Simulation summary

With r²SCAN+SOC, we obtain for zinc-blende CdO (remark: The undoped crystal's own electrons and holes change the coefficient by 10 μV/K or more up to 10¹⁹ per cm³ at 300 K, up to 10²⁰ at 600 K and up to 10²⁰ at 900 K, and the second set's often at heavier doping and lower temperature too. Those values, of which some even have their sign reversed, hang on the gap, and on giving electrons and holes the same relaxation time. r2SCAN usually makes a gap too narrow. HSE06 gives these bands a gap of 0.97 eV) a Seebeck coefficient at zero doping and T = 300 K of -86 uV/K, a Seebeck coefficient at zero doping and T = 600 K of -78 uV/K and a Seebeck coefficient at zero doping and T = 900 K of -67 uV/K. With HSE06+SOC, we obtain for In2GeSe4 (space group C2/m) a Seebeck coefficient S of the undoped material at room temperature along the principal axis of lowest conductivity of -728 uV/K, a Seebeck coefficient S of the undoped material at 600 K along the principal axis of lowest conductivity of -404 uV/K and a Seebeck coefficient S of the undoped material at 900 K along the principal axis of lowest conductivity of -305 uV/K. With r²SCAN+SOC, we obtain for Zn2Sn2AsP3 (space group C2) (remark: The undoped crystal's own electrons and holes change the coefficient by 10 μV/K or more up to 10¹⁸ per cm³ at 900 K, and the second set's often at heavier doping and lower temperature too. Those values hang on the gap, and on giving electrons and holes the same relaxation time. r2SCAN usually makes a gap too narrow. HSE06 gives these bands a gap of 1.37 eV) a Seebeck coefficient α (undoped, direction of maximum σ, T = 600 K) of -432 uV/K, a Seebeck coefficient α (undoped, direction of maximum σ, T = 900 K) of -250 uV/K, an undoped Seebeck coefficient along the second-best conducting direction at 600 K of -515 uV/K, an undoped Seebeck coefficient along the second-best conducting direction at 900 K of -303 uV/K, a Seebeck coefficient S of the undoped material at 600 K along the principal axis of lowest conductivity of -579 uV/K and a Seebeck coefficient S of the undoped material at 900 K along the principal axis of lowest conductivity of -330 uV/K. With r²SCAN+SOC, we obtain for CuAlZrS4 (copper aluminum zirconium sulfide) (space group Imma) (remark: The undoped crystal's own electrons and holes change the coefficient by 10 μV/K or more up to 10¹⁸ per cm³ at 300 K, up to 10¹⁹ at 600 K and up to 10²⁰ at 900 K, and the second set's often at heavier doping and lower temperature too. Those values, of which some even have their sign reversed, hang on the gap, and on giving electrons and holes the same relaxation time. r2SCAN usually makes a gap too narrow. HSE06 gives these bands a gap of 0.86 eV) an intrinsic Seebeck coefficient along the c axis at room temperature of -55 uV/K, an intrinsic Seebeck coefficient along the c axis at 600 K of 25 uV/K and an intrinsic Seebeck coefficient along the c axis at 900 K of 57 uV/K. Calculations on Tl2HgSnSe4 (thallium mercury tin selenide) (space group I-42m) with r²SCAN+SOC (remark: The undoped crystal's own electrons and holes change the coefficient by 10 μV/K or more up to 10¹⁹ per cm³ at 900 K, and the second set's often at heavier doping and lower temperature too. Those values hang on the gap, and on giving electrons and holes the same relaxation time. r2SCAN usually makes a gap too narrow. HSE06 gives these bands a gap of 0.91 eV) yield an intrinsic a-axis thermopower at 600 K of -13 uV/K, an intrinsic a-axis thermopower at 900 K of -41 uV/K, an intrinsic Seebeck coefficient along the c axis at 600 K of -494 uV/K and an intrinsic Seebeck coefficient along the c axis at 900 K of -377 uV/K. With r²SCAN+SOC, we obtain for SrSnSe2 (strontium tin selenide) (space group Cm) (remark: The undoped crystal's own electrons and holes change the coefficient by 10 μV/K or more up to 10¹⁸ per cm³ at 600 K and up to 10¹⁹ at 900 K, and the second set's often at heavier doping and lower temperature too. Those values hang on the gap, and on giving electrons and holes the same relaxation time. r2SCAN usually makes a gap too narrow. HSE06 gives these bands a gap of 0.62 eV) a Seebeck coefficient at zero doping and T = 300 K of 40 uV/K, a Seebeck coefficient at zero doping and T = 600 K of 15 uV/K and a Seebeck coefficient at zero doping and T = 900 K of 1 uV/K. Calculations on ZnSiP (space group C2/m) with HSE06+SOC yield a Seebeck coefficient at zero doping and T = 300 K of -52 uV/K, a Seebeck coefficient at zero doping and T = 600 K of -48 uV/K and a Seebeck coefficient at zero doping and T = 900 K of -56 uV/K. With HSE06+SOC, we obtain for AuSn2As3 (gold tin arsenide) (space group Cc) a Seebeck coefficient S of the undoped material at room temperature along the principal axis of lowest conductivity of -24 uV/K, a Seebeck coefficient S of the undoped material at 600 K along the principal axis of lowest conductivity of -63 uV/K and a Seebeck coefficient S of the undoped material at 900 K along the principal axis of lowest conductivity of -81 uV/K. Calculations on AuN2Te (space group P-1) with r²SCAN+SOC (remark: The undoped crystal's own electrons and holes change the coefficient by 10 μV/K or more up to 10¹⁸ per cm³ at 600 K and up to 10¹⁹ at 900 K, and the second set's often at heavier doping and lower temperature too. Those values hang on the gap, and on giving electrons and holes the same relaxation time. r2SCAN usually makes a gap too narrow. HSE06 gives these bands a gap of 1.13 eV) yield a Seebeck coefficient at zero doping and T = 600 K of -99 uV/K and a Seebeck coefficient at zero doping and T = 900 K of -92 uV/K.